DFT results

Q: What does HSE06 give for Cl8Mn3Na2 (R-3m) (magnetic moments in a 120° arrangement)?
A: The magnetic moment is 0.00 μB per atom.

Q: What does r²SCAN give for CuH6RaRh (P63/m)?
A: The energy above competing phases is -12 meV/atom.